Calculated properties

We ran r²SCAN + spin-orbit coupling on mobile electrons in A15 Ta3Sb (remark: The undoped crystal's own electrons and holes change the coefficient by 10 μV/K or more up to 10²¹ per cm³ at 300 K, up to 10²¹ at 600 K and up to 10²¹ at 900 K, and the second set's often at heavier doping and lower temperature too. Those values, of which some even have their sign reversed, hang on the overlap, and on giving electrons and holes the same relaxation time. HSE06 gives these bands no gap) and found that its Seebeck coefficient at 300 K (doping 1e+18 per cm³) is 6 μV/K, its Seebeck coefficient at 300 K (doping 1e+19 per cm³) is 5 μV/K, its Seebeck coefficient at 300 K (doping 1e+20 per cm³) is 4 μV/K and its Seebeck coefficient at 300 K (doping 1e+21 per cm³) is -12 μV/K.
We ran r²SCAN + spin-orbit coupling on mobile electrons in Ba2Y2O5 in P4/mmm, No. 123 and found that its Seebeck coefficient at 300 K (doping 1e+18 per cm³) is -453 μV/K, its Seebeck coefficient at 300 K (doping 1e+19 per cm³) is -259 μV/K, its Seebeck coefficient at 300 K (doping 1e+20 per cm³) is -96 μV/K and its Seebeck coefficient at 300 K (doping 1e+21 per cm³) is -22 μV/K.
We ran r²SCAN + spin-orbit coupling on mobile electrons in NaSr3BiO6 in R-3c, No. 167 and found that its Seebeck coefficient at 300 K (doping 1e+18 per cm³) is -402 μV/K, its Seebeck coefficient at 300 K (doping 1e+19 per cm³) is -212 μV/K and its Seebeck coefficient at 300 K (doping 1e+20 per cm³) is -69 μV/K.
We ran r²SCAN + spin-orbit coupling on holes in AsS2 in P21 and found that its Seebeck coefficient at 300 K (doping 1e+18 per cm³) is 518 μV/K, its Seebeck coefficient at 300 K (doping 1e+19 per cm³) is 322 μV/K, its Seebeck coefficient at 300 K (doping 1e+20 per cm³) is 145 μV/K and its Seebeck coefficient at 300 K (doping 1e+21 per cm³) is 50 μV/K.
We ran HSE06 + spin-orbit coupling on hole carriers in AuGe2S2 in C2/m, No. 12 and found that its Seebeck coefficient at 300 K (doping 1e+18 per cm³) is 16 μV/K, its Seebeck coefficient at 300 K (doping 1e+19 per cm³) is 16 μV/K, its Seebeck coefficient at 300 K (doping 1e+20 per cm³) is 15 μV/K and its Seebeck coefficient at 300 K (doping 1e+21 per cm³) is 10 μV/K.
When mobile electrons in wurtz-stannite Cu2CdSiS4 is calculated with r²SCAN + spin-orbit coupling, the Seebeck coefficient at 300 K (doping 1e+18 per cm³) is -308 μV/K, the Seebeck coefficient at 300 K (doping 1e+19 per cm³) is -133 μV/K and the Seebeck coefficient at 300 K (doping 1e+20 per cm³) is -37 μV/K.
We ran r²SCAN + spin-orbit coupling on hole carriers in SrLa2WO7 in P2_1/c, No. 14 (remark: The holes are so heavy that they may hop rather than move in bands, which the calculation assumes) and found that its Seebeck coefficient at 300 K (doping 1e+18 per cm³) is 711 μV/K, its Seebeck coefficient at 300 K (doping 1e+19 per cm³) is 513 μV/K, its Seebeck coefficient at 300 K (doping 1e+20 per cm³) is 317 μV/K and its Seebeck coefficient at 300 K (doping 1e+21 per cm³) is 140 μV/K.
When electrons in BaHf(PO4)2 in C2/m is calculated with HSE06 + spin-orbit coupling, the Seebeck coefficient at 300 K (doping 1e+18 per cm³) is -544 μV/K, the Seebeck coefficient at 300 K (doping 1e+19 per cm³) is -349 μV/K, the Seebeck coefficient at 300 K (doping 1e+20 per cm³) is -180 μV/K and the Seebeck coefficient at 300 K (doping 1e+21 per cm³) is -75 μV/K.
We ran r²SCAN + spin-orbit coupling on mobile electrons in Al4CO4 in Cmc2_1, No. 36 and found that its Seebeck coefficient at 300 K (doping 1e+18 per cm³) is -375 μV/K, its Seebeck coefficient at 300 K (doping 1e+19 per cm³) is -187 μV/K and its Seebeck coefficient at 300 K (doping 1e+20 per cm³) is -56 μV/K.
We ran HSE06 + spin-orbit coupling on mobile electrons in SrLaAsTe in R3m, No. 160 and found that its Seebeck coefficient at 300 K (doping 1e+18 per cm³) is -486 μV/K, its Seebeck coefficient at 300 K (doping 1e+19 per cm³) is -291 μV/K, its Seebeck coefficient at 300 K (doping 1e+20 per cm³) is -117 μV/K and its Seebeck coefficient at 300 K (doping 1e+21 per cm³) is -29 μV/K.
When mobile electrons in wurtz-stannite Li2CdGeO4 is calculated with r²SCAN + spin-orbit coupling, the Seebeck coefficient at 300 K (doping 1e+18 per cm³) is -365 μV/K, the Seebeck coefficient at 300 K (doping 1e+19 per cm³) is -179 μV/K and the Seebeck coefficient at 300 K (doping 1e+20 per cm³) is -52 μV/K.
We ran r²SCAN + spin-orbit coupling on electrons in DyPdSb in P63mc (remark: The undoped crystal's own electrons and holes change the coefficient by 10 μV/K or more up to 10²¹ per cm³ at 300 K, up to 10²¹ at 600 K and up to 10²¹ at 900 K, and the second set's often at heavier doping and lower temperature too. Those values hang on the overlap, and on giving electrons and holes the same relaxation time. In the DFT code and without spin-orbit coupling, HSE06 gives these bands no gap) and found that its Seebeck coefficient at 300 K (doping 1e+18 per cm³) is -15 μV/K, its Seebeck coefficient at 300 K (doping 1e+19 per cm³) is -16 μV/K, its Seebeck coefficient at 300 K (doping 1e+20 per cm³) is -26 μV/K and its Seebeck coefficient at 300 K (doping 1e+21 per cm³) is -42 μV/K.
When mobile electrons in Sr2PbO4 in Pbam, No. 55 is calculated with r²SCAN + spin-orbit coupling, the Seebeck coefficient at 300 K (doping 1e+18 per cm³) is -377 μV/K, the Seebeck coefficient at 300 K (doping 1e+19 per cm³) is -189 μV/K and the Seebeck coefficient at 300 K (doping 1e+20 per cm³) is -58 μV/K.
We ran r²SCAN + spin-orbit coupling on mobile electrons in sodalite-type Mg4P6N12S and found that its Seebeck coefficient at 300 K (doping 1e+18 per cm³) is -401 μV/K, its Seebeck coefficient at 300 K (doping 1e+19 per cm³) is -210 μV/K and its Seebeck coefficient at 300 K (doping 1e+20 per cm³) is -67 μV/K.
We ran r²SCAN + spin-orbit coupling on electrons in ScZn3P3 in P63/mmc (remark: The undoped crystal's own electrons and holes change the coefficient by 10 μV/K or more up to 10¹⁸ per cm³ at 300 K, up to 10¹⁹ at 600 K and up to 10²⁰ at 900 K, and the second set's often at heavier doping and lower temperature too. Those values, of which some even have their sign reversed, hang on the gap, and on giving electrons and holes the same relaxation time. r2SCAN usually makes a gap too narrow) and found that its Seebeck coefficient at 300 K (doping 1e+18 per cm³) is -621 μV/K, its Seebeck coefficient at 300 K (doping 1e+19 per cm³) is -449 μV/K, its Seebeck coefficient at 300 K (doping 1e+20 per cm³) is -254 μV/K and its Seebeck coefficient at 300 K (doping 1e+21 per cm³) is -72 μV/K.
We ran r²SCAN + spin-orbit coupling on mobile electrons in PbZrF6 in Cmme, No. 67 and found that its Seebeck coefficient at 300 K (doping 1e+18 per cm³) is -694 μV/K, its Seebeck coefficient at 300 K (doping 1e+19 per cm³) is -496 μV/K, its Seebeck coefficient at 300 K (doping 1e+20 per cm³) is -304 μV/K and its Seebeck coefficient at 300 K (doping 1e+21 per cm³) is -130 μV/K.
We ran HSE06 + spin-orbit coupling on mobile electrons in Ba4O3F2 in C2/m, No. 12 and found that its Seebeck coefficient at 300 K (doping 1e+18 per cm³) is -458 μV/K, its Seebeck coefficient at 300 K (doping 1e+19 per cm³) is -270 μV/K, its Seebeck coefficient at 300 K (doping 1e+20 per cm³) is -133 μV/K and its Seebeck coefficient at 300 K (doping 1e+21 per cm³) is -25 μV/K.
When hole carriers in ScSeS in C2/m, No. 12 is calculated with r²SCAN + spin-orbit coupling (remark: The undoped crystal's own electrons and holes change the coefficient by 10 μV/K or more up to 10¹⁹ per cm³ at 600 K and up to 10²⁰ at 900 K, and the second set's often at heavier doping and lower temperature too. Those values hang on the gap, and on giving electrons and holes the same relaxation time. r2SCAN usually makes a gap too narrow. HSE06 gives these bands a gap of 0.89 eV), the Seebeck coefficient at 300 K (doping 1e+18 per cm³) is 484 μV/K, the Seebeck coefficient at 300 K (doping 1e+19 per cm³) is 296 μV/K, the Seebeck coefficient at 300 K (doping 1e+20 per cm³) is 162 μV/K and the Seebeck coefficient at 300 K (doping 1e+21 per cm³) is 84 μV/K.
When mobile electrons in AgAlSnSe4 in I-4, No. 82 is calculated with r²SCAN + spin-orbit coupling, the Seebeck coefficient at 300 K (doping 1e+18 per cm³) is -297 μV/K, the Seebeck coefficient at 300 K (doping 1e+19 per cm³) is -125 μV/K and the Seebeck coefficient at 300 K (doping 1e+20 per cm³) is -43 μV/K.
When mobile electrons in Li3Zn2SbO6 in C2/m, No. 12 is calculated with HSE06 + spin-orbit coupling, the Seebeck coefficient at 300 K (doping 1e+18 per cm³) is -382 μV/K, the Seebeck coefficient at 300 K (doping 1e+19 per cm³) is -194 μV/K and the Seebeck coefficient at 300 K (doping 1e+20 per cm³) is -59 μV/K.
When hole carriers in Y4Te3S4 in C2/m, No. 12 is calculated with r²SCAN + spin-orbit coupling, the Seebeck coefficient at 300 K (doping 1e+18 per cm³) is 608 μV/K, the Seebeck coefficient at 300 K (doping 1e+19 per cm³) is 411 μV/K, the Seebeck coefficient at 300 K (doping 1e+20 per cm³) is 222 μV/K and the Seebeck coefficient at 300 K (doping 1e+21 per cm³) is 73 μV/K.
We ran r²SCAN + spin-orbit coupling on hole carriers in In2SnTe4 in I-4, No. 82 (remark: The undoped crystal's own electrons and holes change the coefficient by 10 μV/K or more up to 10¹⁹ per cm³ at 600 K and up to 10¹⁹ at 900 K, and the second set's often at heavier doping and lower temperature too. Those values, of which some even have their sign reversed, hang on the gap, and on giving electrons and holes the same relaxation time. r2SCAN usually makes a gap too narrow. HSE06 gives these bands a gap of 0.66 eV) and found that its Seebeck coefficient at 300 K (doping 1e+18 per cm³) is 576 μV/K, its Seebeck coefficient at 300 K (doping 1e+19 per cm³) is 379 μV/K, its Seebeck coefficient at 300 K (doping 1e+20 per cm³) is 192 μV/K and its Seebeck coefficient at 300 K (doping 1e+21 per cm³) is 58 μV/K.
When hole carriers in beta-PbO2 in P4_2/mnm, No. 136 is calculated with r²SCAN + spin-orbit coupling (remark: The undoped crystal's own electrons and holes change the coefficient by 10 μV/K or more up to 10²⁰ per cm³ at 300 K, up to 10²¹ at 600 K and up to 10²¹ at 900 K, and the second set's often at heavier doping and lower temperature too. Those values, of which some even have their sign reversed, hang on the overlap, and on giving electrons and holes the same relaxation time. r2SCAN can close a real gap), the Seebeck coefficient at 300 K (doping 1e+18 per cm³) is -24 μV/K, the Seebeck coefficient at 300 K (doping 1e+19 per cm³) is -19 μV/K, the Seebeck coefficient at 300 K (doping 1e+20 per cm³) is 26 μV/K and the Seebeck coefficient at 300 K (doping 1e+21 per cm³) is 80 μV/K.
We ran HSE06 + spin-orbit coupling on mobile electrons in La4Bi2O9 in P1, No. 1 and found that its Seebeck coefficient at 300 K (doping 1e+18 per cm³) is -546 μV/K, its Seebeck coefficient at 300 K (doping 1e+19 per cm³) is -349 μV/K, its Seebeck coefficient at 300 K (doping 1e+20 per cm³) is -169 μV/K and its Seebeck coefficient at 300 K (doping 1e+21 per cm³) is -46 μV/K.
When holes in CsAlO2 in Fd-3m is calculated with HSE06 + spin-orbit coupling, the Seebeck coefficient at 300 K (doping 1e+18 per cm³) is 752 μV/K, the Seebeck coefficient at 300 K (doping 1e+19 per cm³) is 553 μV/K, the Seebeck coefficient at 300 K (doping 1e+20 per cm³) is 355 μV/K and the Seebeck coefficient at 300 K (doping 1e+21 per cm³) is 158 μV/K.
We ran HSE06 + spin-orbit coupling on mobile electrons in KAlSi3O8 in P-1, No. 2 and found that its Seebeck coefficient at 300 K (doping 1e+18 per cm³) is -405 μV/K, its Seebeck coefficient at 300 K (doping 1e+19 per cm³) is -214 μV/K and its Seebeck coefficient at 300 K (doping 1e+20 per cm³) is -69 μV/K.
We ran r²SCAN + spin-orbit coupling on hole carriers in HfZrO4 in Cmmm, No. 65 and found that its Seebeck coefficient at 300 K (doping 1e+18 per cm³) is 582 μV/K, its Seebeck coefficient at 300 K (doping 1e+19 per cm³) is 384 μV/K, its Seebeck coefficient at 300 K (doping 1e+20 per cm³) is 195 μV/K and its Seebeck coefficient at 300 K (doping 1e+21 per cm³) is 58 μV/K.
When hole carriers in tetragonal scheelite BiVO4 in I4_1/a, No. 88 is calculated with r²SCAN + spin-orbit coupling, the Seebeck coefficient at 300 K (doping 1e+18 per cm³) is 691 μV/K, the Seebeck coefficient at 300 K (doping 1e+19 per cm³) is 493 μV/K, the Seebeck coefficient at 300 K (doping 1e+20 per cm³) is 298 μV/K and the Seebeck coefficient at 300 K (doping 1e+21 per cm³) is 123 μV/K.
We ran HSE06 + spin-orbit coupling on mobile electrons in Ba6Mg7F26 in Immm, No. 71 and found that its Seebeck coefficient at 300 K (doping 1e+18 per cm³) is -405 μV/K, its Seebeck coefficient at 300 K (doping 1e+19 per cm³) is -214 μV/K and its Seebeck coefficient at 300 K (doping 1e+20 per cm³) is -69 μV/K.
We ran r²SCAN + spin-orbit coupling on mobile electrons in Na5ReO6 in C2/m, No. 12 and found that its Seebeck coefficient at 300 K (doping 1e+18 per cm³) is -671 μV/K, its Seebeck coefficient at 300 K (doping 1e+19 per cm³) is -473 μV/K, its Seebeck coefficient at 300 K (doping 1e+20 per cm³) is -280 μV/K and its Seebeck coefficient at 300 K (doping 1e+21 per cm³) is -113 μV/K.
When hole carriers in TiSn2O6 in P4_2/mnm, No. 136 is calculated with r²SCAN + spin-orbit coupling, the Seebeck coefficient at 300 K (doping 1e+18 per cm³) is 553 μV/K, the Seebeck coefficient at 300 K (doping 1e+19 per cm³) is 356 μV/K, the Seebeck coefficient at 300 K (doping 1e+20 per cm³) is 171 μV/K and the Seebeck coefficient at 300 K (doping 1e+21 per cm³) is 42 μV/K.
We ran r²SCAN + spin-orbit coupling on hole carriers in Cu2HgGeSe2S2 in Fmm2, No. 42 (remark: The undoped crystal's own electrons and holes change the coefficient by 10 μV/K or more up to 10¹⁸ per cm³ at 300 K, up to 10¹⁹ at 600 K and up to 10²⁰ at 900 K, and the second set's often at heavier doping and lower temperature too. Those values, of which some even have their sign reversed, hang on the gap, and on giving electrons and holes the same relaxation time. r2SCAN usually makes a gap too narrow. HSE06 gives these bands a gap of 0.81 eV) and found that its Seebeck coefficient at 300 K (doping 1e+18 per cm³) is 443 μV/K, its Seebeck coefficient at 300 K (doping 1e+19 per cm³) is 381 μV/K, its Seebeck coefficient at 300 K (doping 1e+20 per cm³) is 207 μV/K and its Seebeck coefficient at 300 K (doping 1e+21 per cm³) is 71 μV/K.